DFT results

| Compound | Space group | Functional | Result |
|---|---|---|---|
| Ba$_{6}$Au$_{3}$P | P2$_{1}$/c | DFT-r2SCAN | volume of the unit cell (20 atoms) 831.6 Å³ |
| Pd$_{2}$B | Pnnm | r2SCAN+rVV10 | volume of the unit cell 75.30 Å³; number of atoms in the cell 6 |
| Ba2BO3Br | P-3m1 | DFT-PBEsol | volume of the unit cell (14 atoms) 283.8 Å³; volume per atom 20.27 Å³ |
| CaZnPH | R$\bar{3}$m | DFT-r2SCAN | volume of the unit cell (hexagonal axes, Z = 6) 398.8 Å³ |
| HfZrTi$_{2}$Pd$_{4}$Cu$_{4}$In$_{4}$ | I$\bar{4}$2m | DFT-r2SCAN | volume of the unit cell 524.1 Å³; number of formula units Z 2 |
| MnO | Pca2$_{1}$ | r2SCAN+U | volume of the unit cell 539.6 Å³; number of formula units Z 20; volume per atom 13.49 Å³ |
| La$_{3}$CuSnS$_{7}$ | P6$_{3}$ | DFT-r2SCAN | volume of the unit cell 567.8 Å³; number of formula units Z 2; volume per atom 23.66 Å³ |
| Hf$_{2}$Nb$_{2}$VN$_{5}$ | P3m1 | PET-OMAD-S (machine-learned potential) | volume of the unit cell (10 atoms) 106.1 Å³ |
| LaAuAl$_{3}$ | I4mm | DFT-r2SCAN | volume of the unit cell (10 atoms) 208.4 Å³ |
| Mn3Cr5 | Im-3m | PET-OMat-S (machine-learned potential) | volume of the unit cell 180.0 Å³; number of atoms in the cell 16; volume per atom 11.25 Å³ |
| wurtzite GaP | - | DFT-PBE | volume of the unit cell (4 atoms) 83.36 Å³ |
| Sr3W2O9 | C2/c | r2SCANh | volume of the unit cell 719.6 Å³; number of atoms in the cell 56 |
| Ba$_{2}$Mn$_{4}$GeP$_{3}$ | P4/mmm | DFT-r2SCAN | volume of the unit cell 430.6 Å³; number of formula units Z 2; volume per atom 21.53 Å³ |
| C$_{12}$H$_{4}$I$_{4}$O$_{2}$S$_{4}$ | P$\bar{1}$ | r2SCAN+D3(BJ) | volume of the unit cell (Z = 1) 438.4 Å³ |
| BiZnO$_{2}$Cl | P4/nmm | r2SCAN+D4 | volume of the unit cell 205.1 Å³; number of formula units Z 2 |
| ZrNbSn | I4/mmm | r2SCAN+D3(BJ)-ATM | volume of the unit cell (Z = 4) 252.3 Å³ |
| Sr$_{16}$UTa$_{6}$TcO$_{24}$N$_{8}$ | P2 | DFT-r2SCAN | volume of the unit cell (56 atoms) 833.3 Å³ |
| dhcp Al | - | PET-MAD-S 1.6 (machine-learned potential) | volume of the unit cell (4 atoms) 63.95 Å³; volume per atom 15.99 Å³ |
| YRhO$_{3}$ | Pnma | r2SCAN+rVV10 | volume of the unit cell 226.2 Å³; number of atoms in the cell 20; volume per atom 11.31 Å³ |
| Ca$_{2}$ZnMoO$_{6}$ | I4/m | MACE-MPA-0 (machine-learned potential) | volume of the unit cell (20 atoms) 243.3 Å³ |
| ScNi$_{4}$Au | F$\bar{4}$3m | DFT-r2SCAN | volume of the unit cell (Z = 4) 309.6 Å³ |
| CuInSiTe4 | I-4 | DFT-HSE06 | volume of the unit cell (Z = 2) 445.7 Å³ |
| BiAuBr$_{6}$ | C2/c | r2SCAN+D4 | volume of the unit cell (32 atoms) 1107 Å³; volume per atom 34.59 Å³ |
| Ca$_{3}$MgFe$_{2}$(CO$_{3}$)$_{6}$ | P$\bar{1}$ | r2SCAN+U | volume of the unit cell 325.8 Å³; number of atoms in the cell 30 |